When tetragonal Y2Ni4InSi3 (P-4m2) is calculated with r2SCAN, the ε′(633 nm) is -0.60 and the dielectric loss factor ε″ at 633 nm wavelength is 13.